Calculations on AlTe (C2/m) (at 300 K) with r2SCAN+rVV10 yield a median phonon group velocity (heat-carrying modes, κ_max direction) of 1.4 km/s and a median relaxation time of heat-carrying phonons along the highest-κ direction of 28 ps.
Calculations on rhombohedral BaGeB2O6 (R-3, rhombohedral) (for T = 600 K) with r²SCAN yield a median phonon group velocity (heat-carrying modes, κ_max direction) of 2.5 km/s and a median relaxation time of heat-carrying phonons along the highest-κ direction of 3.9 ps.
With r²SCAN, we obtain for post-perovskite sodium trifluorozincate (for T = 300 K) a κ-weighted median phonon group velocity for transport along the least conductive direction of 1.9 km/s and a median phonon lifetime (heat-carrying modes, minimum-κ direction) of 3.5 ps.
With r²SCAN, we obtain for nalipoite (Li2NaPO4) (for T = 300 K) a median phonon group velocity (heat-carrying modes, κ_max direction) of 3.4 km/s and a median relaxation time of heat-carrying phonons along the highest-κ direction of 3.9 ps.
Calculations on monoclinic Pt(SO4)2 (platinic sulfate) (C2/m, monoclinic) (for T = 300 K) with r2SCAN+rVV10 yield a κ-weighted median phonon group velocity for transport along the least conductive direction of 1.0 km/s.
With r²SCAN, we obtain for BaMgPF (P4/nmm) (at 600 K) a median phonon group velocity (heat-carrying modes, κ_max direction) of 1.7 km/s and a median relaxation time of heat-carrying phonons along the highest-κ direction of 3.3 ps.
Calculations on hexagonal AuCaAs (P6_3/mmc, hexagonal) (for T = 300 K) with r²SCAN yield a median phonon group velocity (heat-carrying modes, κ_max direction) of 1.5 km/s and a median relaxation time of heat-carrying phonons along the highest-κ direction of 9.2 ps.
With r2SCAN+rVV10, we obtain for rhombohedral Bi2S3 (bismuth sulphide) (R-3m, rhombohedral) (for T = 300 K) a median phonon group velocity (heat-carrying modes, κ_max direction) of 1.4 km/s and a median relaxation time of heat-carrying phonons along the highest-κ direction of 14 ps.